Within MACE-MPA-0 (machine-learned potential), Mg2AuZn3 (R-3m) is found to have a unit cell volume (hexagonal axes, 18 atoms) of 307.4 Å³. Rb5KAsBi (P3m1) was studied in r2SCAN, where its volume of the conventional unit cell equals 373.9 Å³ and its number of atoms in the cell equals 8. Ga4PN2Sb (I-4, No. 82) was studied in MACE-MPA-0 (machine-learned potential), where its unit cell volume (16 atoms) equals 281.1 Å³. Within PET-OMat-S (machine-learned potential), δ-molybdenum mononitride (P6_3mc, No. 186) is found to have a volume of the conventional unit cell of 161.9 Å³ and a number of atoms in the cell of 16. Ge2CO2 (I-4m2, No. 119) was studied in PBE+D3(BJ), where its unit cell volume (10 atoms) equals 122.6 Å³ and its volume per atom equals 12.26 Å³. Mg2Zn3O5 (R3m, No. 160) was studied in MACE-MPA-0 (machine-learned potential), where its conventional cell volume (hexagonal axes) equals 370.0 Å³, its number of formula units Z equals 3 and its volume per atom equals 12.33 Å³. In3BP4 (P-4m2) was studied in PBEsol, where its cell volume (Z = 1) equals 170.9 Å³. LuSi (lutetium monosilicide) (Cmcm, No. 63) was studied in LDA, where its unit cell volume (Z = 4) equals 150.4 Å³. Ca2Zn3Se4Te (R3m, No. 160) was studied in PET-MAD-S 1.6 (machine-learned potential), where its conventional cell volume (hexagonal axes) equals 854.0 Å³, its number of atoms in the cell equals 30 and its volume per atom equals 28.47 Å³. Y4ScIn (P2_1/m, No. 11) was studied in r2SCAN, where its cell volume V equals 357.7 Å³, its number of formula units Z equals 2 and its volume per atom equals 29.81 Å³. Within r2SCAN, Hf3Ti3CoSb2 (P-62m) is found to have a volume of the conventional unit cell of 170.9 Å³ and a number of formula units Z of 1. ZrMgSi (P-6m2, No. 187) was studied in r2SCAN, where its volume of the conventional unit cell (Z = 1) equals 55.50 Å³. Within PBEsol, Mg2La2Ag3AuIn2 (C2, No. 5) is found to have a volume of the unit cell of 462.1 Å³ and a number of atoms in the cell of 20. In2GaAlP3Sb (Cm, No. 8) was studied in optB88-vdW, where its unit cell volume equals 414.4 Å³ and its number of atoms in the cell equals 16. LaNi2P2 (I4/mmm, No. 139) was studied in LDA, where its unit cell volume (10 atoms) equals 146.0 Å³ and its volume per atom equals 14.60 Å³. Within vdW-DF-cx, IrCoNiAl3 (P3m1, No. 156) is found to have a volume of the unit cell of 74.60 Å³, a number of formula units Z of 1 and a volume per atom of 12.43 Å³. HfW4Se10 (P-3m1, No. 164) was studied in r²SCAN+rVV10, where its cell volume V (15 atoms) equals 321.7 Å³ and its volume per atom equals 21.45 Å³. Within r2SCAN, ZnCd3STe3 (R3m, No. 160) is found to have a unit-cell volume (hexagonal axes) of 743.0 Å³, a number of formula units Z of 3 and a volume per atom of 30.96 Å³. WIr3 (Pm-3m, No. 221) was studied in HSE12, where its conventional cell volume (4 atoms) equals 57.06 Å³. BaMg2Sb2 (P-3m1, No. 164) was studied in PET-MAD-S 1.6 (machine-learned potential), where its unit-cell volume (5 atoms) equals 162.5 Å³. Within r2SCAN, Mg3AuAl3Ge2 (P-62m) is found to have a cell volume (9 atoms) of 161.1 Å³. HfNb3O8 (Cmmm, No. 65) was studied in MACE-MPA-0 (machine-learned potential), where its volume of the conventional unit cell equals 297.9 Å³ and its number of formula units Z equals 2. Within PBE, KAu (F-43m) is found to have a unit cell volume of 442.7 Å³ and a number of atoms in the cell of 8. Within PBEsol, BaAuN (C2/c, No. 15) is found to have a conventional cell volume of 798.8 Å³, a number of atoms in the cell of 36 and a volume per atom of 22.19 Å³.